DFT results

formula; symmetry; functional; result
Ag2F7Sn; C2/c, No. 15; r²SCAN and HSE06; "wavenumber of the most intense infrared band 361 cm-1; intensity of the strongest IR band 573 km/mol; total intensity of the IR-active modes 3083 km/mol; maximum polar-mode LO frequency ωLO 582 cm-1"
CsRbCdBr4; P21/m; r²SCAN+rVV10; "zz component of the Cs electric-field-gradient tensor in its principal axis system -2.85 ×10²¹ V/m²; EFG asymmetry (Cs) 0.81; size of the Cs NMR quadrupolar coupling CQ 0.236 MHz; frequency of the uppermost Cs NQR line 0.047 MHz; zz component of the Rb electric-field-gradient tensor in its principal axis system -3.15 ×10²¹ V/m²; EFG asymmetry (Rb) 0.34"